Computed values

Q: What does PBE give for La4CrIn (F-43m) (remark: another spin order may be lower)?
A: The magnetic moment is 2.14 μB/formula unit.

Q: What does r2SCAN give for RuCu₂H₆ (Fm3̄m)?
A: The magnetic moment is 0.00 μB/formula unit.

Q: What does r2SCAN+rVV10 give for Gd₃Te₄ (I4/mmm)?
A: The magnetic moment is 0.00 μB/formula unit.

Q: What does r2SCAN+rVV10 give for hexagonal copper(I) phosphide?
A: The magnetic moment is 0.00 μB/formula unit.

Q: What does LAK give for lead iron tantalate (Pb₂FeTaO₆) (P4/mmm) (remark: not the ground state)?
A: The magnetic moment is 4.98 μB/formula unit.

Q: What does HSEsol give for SrSiP₂ (I4̄2d)?
A: The magnetic moment is 0.00 μB/formula unit.

Q: What does PBEsol give for Fe₅Ga (Cmmm)?
A: The magnetic moment is 10.69 μB/formula unit.

Q: What does r2SCAN give for Mg4Fe6MoO16 (Fmm2)?
A: The magnetic moment is 0.00 μB/formula unit.

Q: What does vdW-DF3-opt2 give for Y₂PBr₂ (R3̄m)?
A: The magnetic moment is 0.00 μB/formula unit.

Task: estimate the PBEsol+U result for Ag2PbMnCl6 (R-3) (remark: another spin order may be lower).
Answer: magnetic moment 5.0 μB/formula unit

Q: What does PBE give for Sr₂SbVO₆ (Pm) (remark: another spin order may be lower)?
A: The magnetic moment is 0.75 μB/formula unit.

Task: estimate the r2SCAN+rVV10 result for Bi₂FeMoO₇ (P4₁) (remark: the magnetic order is undecided).
Answer: magnetic moment 4.00 μB/formula unit